Calculated properties

1. SrPt2Ge in Pnma: DFT-r2SCAN minimum Pt–Ge interatomic distance 2.54 angstrom, minimum Sr–Pt interatomic distance 3.03 angstrom
2. Pd5 Pt1 Y2 in Pbam, No. 55: DFT-r2SCAN minimum Pd–Pt interatomic distance 2.89 angstrom, minimum Y–Pd interatomic distance 2.89 angstrom
3. As4 Ni1 Ru1 in P2/m, No. 10: DFT-r2SCAN minimum Ni–As interatomic distance 2.37 angstrom, minimum Ru–As interatomic distance 2.45 angstrom
4. C1 Cl1 La2 N3 in Cmmm, No. 65: DFT-r2SCAN minimum C–N interatomic distance 1.23 angstrom, minimum La–N interatomic distance 2.35 angstrom, minimum La–Cl interatomic distance 3.22 angstrom
5. Fe1 Ni1 Rh1 in Imm2, No. 44: DFT-r2SCAN minimum Fe–Ni interatomic distance 2.44 angstrom, minimum Fe–Rh interatomic distance 2.53 angstrom
6. Au1 Ba6 Ni1 Pd2 in R3, No. 146: DFT-r2SCAN minimum Ba–Ni interatomic distance 3.10 angstrom, minimum Ba–Pd interatomic distance 3.19 angstrom, minimum Ba–Au interatomic distance 3.29 angstrom
7. Co2 Ge1 La2 in C2/c, No. 15: DFT-r2SCAN distance between nearest cobalt atoms 2.31 angstrom, minimum Co–Ge interatomic distance 2.61 angstrom, minimum La–Co interatomic distance 2.96 angstrom
8. Cl6 Mn1 Na1 Rb3 in R-3m, No. 166: r2SCAN+U+rVV10 minimum Mn–Cl interatomic distance 2.57 angstrom, minimum Na–Cl interatomic distance 2.76 angstrom, minimum Rb–Cl interatomic distance 3.19 angstrom
9. C2 Mn17 Sc2 in C2/m, No. 12: DFT-r2SCAN minimum Mn–C interatomic distance 1.91 angstrom, distance between nearest manganese atoms 2.47 angstrom, minimum Sc–C interatomic distance 2.47 angstrom
10. Ag2 Ge1 O6 Sc2 in C2/m, No. 12: DFT-r2SCAN minimum Ge–O interatomic distance 1.86 angstrom, minimum Sc–O interatomic distance 2.07 angstrom, minimum Ag–O interatomic distance 2.09 angstrom
11. rubidium tetrachlorogallate (RbGaCl4) in Pnma, No. 62: r2SCAN+rVV10 minimum Ga–Cl interatomic distance 2.17 angstrom, minimum Rb–Cl interatomic distance 3.30 angstrom
12. TlPrMo2O8 in Pbcn: DFT-r2SCAN minimum Mo–O interatomic distance 1.73 angstrom, minimum Pr–O interatomic distance 2.40 angstrom, minimum Tl–O interatomic distance 2.81 angstrom
13. Mo2 Ta1 W1 in Immm, No. 71: DFT-r2SCAN minimum W–Mo interatomic distance 2.73 angstrom, minimum Ta–W interatomic distance 2.77 angstrom
14. C14H14B2N2NiO8S4 in P-1, No. 2: r2SCAN+rVV10 minimum C–S interatomic distance 1.71 angstrom, minimum Ni–S interatomic distance 2.16 angstrom
15. Gd2ZnO4 in C2/m: DFT-r2SCAN minimum Zn–O interatomic distance 1.84 angstrom, minimum Gd–O interatomic distance 2.26 angstrom
16. Pt1 Rh2 Zn1 in C2/m, No. 12: DFT-r2SCAN minimum Rh–Zn interatomic distance 2.67 angstrom, minimum Rh–Pt interatomic distance 2.69 angstrom
17. Ba1 Ir1 Sr3 in Cmc2_1, No. 36: r2SCAN+rVV10 minimum Ba–Ir interatomic distance 2.79 angstrom, minimum Sr–Ir interatomic distance 2.95 angstrom
18. K3Cu2FeCl9 in C2/m: r2SCAN+U minimum Cu–Cl interatomic distance 2.35 angstrom, minimum Fe–Cl interatomic distance 2.35 angstrom, minimum K–Cl interatomic distance 3.17 angstrom
19. Ni15 Sb4 Ti1 in P4/mmm, No. 123: DFT-r2SCAN distance between nearest nickel atoms 2.52 angstrom, minimum Ti–Ni interatomic distance 2.52 angstrom, minimum Ni–Sb interatomic distance 2.60 angstrom
20. Co2 In3 Sc3 in P-62m, No. 189: DFT-r2SCAN minimum Sc–Co interatomic distance 2.75 angstrom, minimum Co–In interatomic distance 2.82 angstrom